DFT results

According to HSE, BaBi3Fe3TiO12 (R3) has a computed band-gap energy of 3.5 eV. According to r²SCAN, Ra3SrCa2Mo2O12 (P-4m2) has an electron density-of-states effective mass of 2.0 mₑ, a CB effective density of states at room temperature of 7.1e+19 cm^-3, an energy offset of the second conduction band from the first of 0.01 eV, a hole eff. mass of 2.8 mₑ, a density of states effective mass of holes of 9.7 mₑ and a valence-band effective DOS at room temperature of 7.6e+20 cm^-3. At the HSE level, Ge<sub>i</sub> in GeTe<sub>2</sub>O<sub>6</sub> (P2<sub>1</sub>/c, #14) (remark: further charges may be stable) shows a (2+/4+) CTL above the VBM of 0.92 eV, a (2+/4+) CTL below the CBM of 4.46 eV, a (+/2+) CTL above the VBM of 2.79 eV, a (+/2+) CTL below the CBM of 2.59 eV, a (0/+) CTL above the VBM of 2.81 eV and a (0/+) CTL below the CBM of 2.57 eV. According to r²SCAN, Sc<sub>6</sub>P<sub>2</sub>S<sub>3</sub> (C2/m, #12) has an interband contribution to ε<sub>2</sub> at 3 eV of 5.5 and an interband contribution to ε<sub>2</sub> at 5 eV of 6.4. At the r2SCAN with HSE06 band edges level, As<sub>Sb</sub> in RhSb<sub>2</sub> (P2<sub>1</sub>/c, #14) (Wyckoff site 4e at 0.16, 0.14, 0.83, growth conditions giving the lowest defect formation energy) shows an E<sub>f</sub>(q = 0, E<sub>F</sub> = E<sub>VBM</sub>) of 0.21 eV and an E<sub>f</sub>(q = -2, E<sub>F</sub> = E<sub>VBM</sub>) of 0.93 eV. According to r²SCAN, Zn<sub>6</sub>Y<sub>2</sub>Ca (P6/mmm, #191) has a plasma energy of 4.16 eV, a root-mean-square Fermi velocity of 4.78 ×10⁵ m/s, a resistivity–mean free path product (ρλ) of 15.0 ×10⁻¹⁶ Ω m², an ω<sub>p</sub>,min of 3.09 eV, a maximum plasma frequency of 5.73 eV and a product of resistivity and electron mean free path along the most favourable axis of 8.63 ×10⁻¹⁶ Ω m². According to DFT-LDA, Ga<sub>2</sub>CuIr<sub>2</sub>CoTi<sub>2</sub> (P-4m2, #115) (remark: doubtful: it includes the strain energy of another functional's geometry) has an E<sub>form</sub> of -0.6 eV per atom. According to the study of a defect in HSE06 (with r2SCAN's lattice and size correction), Zr<sub>Er</sub> in rhombohedral ErOF (remark: 4f levels left out) has a HSE06 acceptor ionisation energy of the defect, measured from the top of the valence band of 6.14 eV, a distance of the deepest charge transition level from the closer band edge, calculated with HSE06 of 1.34 eV and a dopant donor ionisation energy from the conduction-band edge calculated with HSE06 of 1.34 eV. At the r2SCAN+rVV10 level, K2NaRuCl6 (C2/m) shows a magnetic moment at the Ru site of 0.74 Bohr magnetons. According to MACE-MPA-0 (machine-learned potential), Sn<sub>3</sub>TiS<sub>8</sub> (R-3m, #166) has an elastic constant C<sub>44</sub> of 22.89 GPa, a Poisson's ratio (Hill) of 0.267, a longitudinal sound velocity v<sub>l</sub> (polycrystalline) of 4.580 km s⁻¹, a polycrystalline transverse sound velocity of 2.583 km s⁻¹ and a Debye temperature Θ<sub>D</sub> from the average sound velocity of 301.1 K. At the r2SCAN+U level, LiMnSO<sub>5</sub>H (P2<sub>1</sub>/c, #14) shows a √⟨u²⟩ per Cartesian component for Li at 298 K of 0.125 Å, a √⟨u²⟩ per Cartesian component for Mn at 298 K of 0.096 Å, a √⟨u²⟩ per Cartesian component for H at 298 K of 0.154 Å, a √⟨u²⟩ per Cartesian component for S at 298 K of 0.085 Å and a √⟨u²⟩ per Cartesian component for O at 298 K of 0.108 Å. At the r2SCAN+rVV10 level, ZrN(100) (Fm-3m) deposited on BaO<sub>2</sub>(001) (I4/mmm) (remark: this method failed a lab check: work of separation) shows an ideal work of separation (W<sub>sep</sub>) of 2.76 J m-2. According to r²SCAN, AlY<sub>2</sub>Si<sub>2</sub> (Immm, #71) has an E<sub>form</sub> of -0.8 eV per atom. At the r2SCAN+rVV10 with HSE06 band edges level, S<sub>O</sub> in C<sub>2</sub>H<sub>5</sub>NaO<sub>6</sub>P<sub>2</sub>Zn (P2<sub>1</sub>/c, #14) (4e site (0.43, 0.08, 0.14)) shows a PL FWHM (300 K, electron capture, initial charge +1) of 0.72 eV. At the r2SCAN + SOC level, Ga<sub>2</sub>PbCl<sub>2</sub>F<sub>6</sub> (P-3m1, #164) shows a spin-orbit-induced spin splitting in the valence band of 0.00 meV, a valence-band spin-splitting constant of 0.00 eV Å, a CB spin splitting of 0.00 meV and a coefficient α of the linear-in-k spin splitting in the conduction band of 0.00 eV Å. At the r2SCAN shifted to the HSE06 gap level, ZnGeN2 (P21/c) shows an E<sub>onset</sub> (direct absorption, α = 1/μm) of 3.08 eV, a computed absorption onset energy minus bandgap of 0.05 eV, an E<sub>onset</sub> (direct absorption, α = 10/μm) of 4.18 eV, an α<sub>direct</sub> at λ = 589 nm of 0.00 per μm and a theoretical maximum power conversion efficiency of a 0.5 μm thick solar cell from direct absorption of 3.7 %.